First-principles data

orthorhombic Pd8PtBi2 [Immm] was studied in r2SCAN, where its energy above the convex hull equals 21 meV atom⁻¹, its cohesive energy per atom equals 4.09 eV/atom, its electronic DOS g(EF) equals 0.67 per eV per atom, its bare Sommerfeld coefficient equals 17.3 mJ/(mol K²), its ρ_calc equals 12.81 g cm⁻³ and its SOC-corrected formation energy equals -0.133 eV/atom.
Within r2SCAN, tetragonal Hf2ZrSn [P4/mmm] is found to have an energy above the convex hull of 71 meV atom⁻¹, a cohesive energy per atom of 5.72 eV/atom, an electronic DOS g(EF) of 0.81 per eV per atom, a bare Sommerfeld coefficient of 7.60 mJ/(mol K²), a ρ_calc of 10.8 g cm⁻³ and a SOC-corrected formation energy of -0.306 eV/atom.